DFT results

Calculations on Cu$_4$Yb$_3$Ge$_4$ (space group Immm) with DFT (r2SCAN) yield a unit cell volume (22 atoms) of 382.1 Å³.
With DFT (PBE), we obtain for Cd4CI4 (space group I4/mmm) a unit cell volume of 482.6 Å³ and a number of atoms in the cell of 18.
Calculations on Nb$_2$Hf (space group P-62m) with GAM yield a unit cell volume (Z = 2) of 119.6 Å³.
Calculations on Mn$_2$Li$_2$Si$_2$O$_7$ (space group Ama2) with PBE+U yield a unit cell volume of 585.5 Å³, a number of formula units Z of 4 and a volume per atom of 11.26 Å³.
Calculations on half-Heusler IrMnSb (space group F-43m) with DFT (r2SCAN) yield a unit cell volume of 228.8 Å³, a number of atoms in the cell of 12 and a volume per atom of 19.07 Å³.
With PET-OMAD-S (machine-learned potential), we obtain for ordered LiIn$_{0.75}$Ga$_{0.25}$Se$_2$ (space group R3m) a unit cell volume (hexagonal axes) of 1197 Å³, a number of atoms in the cell of 48 and a volume per atom of 24.95 Å³.
With DFT (r2SCAN), we obtain for Ga$_2$Ir$_5$Ba$_2$ (space group R-3m) a unit cell volume (hexagonal axes, Z = 6) of 1023 Å³.
Calculations on Ti$_4$S$_7$O (space group P1) with DFT (PBEsol) yield a unit cell volume of 226.8 Å³, a number of formula units Z of 1 and a volume per atom of 18.90 Å³.
With DFT (r2SCAN), we obtain for PdRhMg$_6$ (space group I4/mmm) a unit cell volume of 298.4 Å³ and a number of formula units Z of 2.
With DFT (r2SCAN), we obtain for Sr2YSnN3 (space group P63mc) a unit cell volume of 257.9 Å³ and a number of atoms in the cell of 14.
Calculations on NbHf$_2$Ge$_2$ (space group P4/mbm) with DFT (r2SCAN) yield a unit cell volume of 180.1 Å³, a number of atoms in the cell of 10 and a volume per atom of 18.01 Å³.
Calculations on Cd$_4$AgPt$_2$ (space group R-3m) with DFT (r2SCAN) yield a unit cell volume (hexagonal axes, Z = 3) of 405.7 Å³.
With r²SCAN+U+rVV10, we obtain for TiMnI$_4$ (space group P2/m) a unit cell volume (Z = 1) of 205.1 Å³.
Calculations on LuF3 (space group P-3m1) with PET-OMAD-S (machine-learned potential) yield a unit cell volume (Z = 1) of 55.85 Å³.
Calculations on Ag$_2$CaF$_{12}$ (space group P-4m2) with r²SCAN+rVV10 yield a unit cell volume of 225.0 Å³ and a number of formula units Z of 1.
Calculations on ZnCaPH (space group P6$_3$mc) with MS-B86bl yield a unit cell volume (8 atoms) of 137.6 Å³.
Calculations on GaAlCu$_3$NiHf$_2$ (space group P3m1) with DFT (r2SCAN) yield a unit cell volume of 234.6 Å³ and a number of atoms in the cell of 16.
With DFT (r2SCAN), we obtain for ordered YMg$_{1.5}$Cd$_{2.5}$ (space group Amm2) a unit cell volume of 484.5 Å³ and a number of atoms in the cell of 20.
Calculations on YScPd4Sn2 (space group R-3m) with DFT (r2SCAN) yield a unit cell volume (hexagonal axes) of 443.8 Å³, a number of formula units Z of 3 and a volume per atom of 18.49 Å³.
With DFT (PBEsol), we obtain for chalcopyrite In$_{0.5}$Ga$_{0.5}$P a unit cell volume of 360.3 Å³, a number of atoms in the cell of 16 and a volume per atom of 22.52 Å³.
Calculations on zinc-blende Si$_{0.5}$Ge$_{0.5}$ with DFT (r2SCAN) yield a unit cell volume (8 atoms) of 170.4 Å³ and a volume per atom of 21.30 Å³.
With MACE-MPA-0 (machine-learned potential), we obtain for PtHf$_3$ (space group Pm-3n) a unit cell volume of 157.5 Å³, a number of atoms in the cell of 8 and a volume per atom of 19.68 Å³.
Calculations on V$_2$Na$_2$K$_2$O$_5$ (space group P2$_1$/c) with PBE+U yield a unit cell volume (22 atoms) of 366.3 Å³.
Calculations on Hg$_4$Cu$_3$Au (space group P4/mmm) with r²SCAN+SOC yield a unit cell volume (Z = 1) of 135.4 Å³.